Simulation summary

LaAg3Zn in I4mm was studied in r2SCAN meta-GGA, where its 5d-projected electron count per La site in the occupied bands equals 2.4, its lanthanum 5d band centre (filled states only, Fermi level at zero) equals -2.08 eV, its 4f-projected electron count per La site in the occupied bands equals 0.2, its lanthanum 4f band centre (filled states only, Fermi level at zero) equals -1.70 eV, its 4d-projected electron count per Ag site in the occupied bands equals 9.8 and its silver 4d band centre (filled states only, Fermi level at zero) equals -5.01 eV.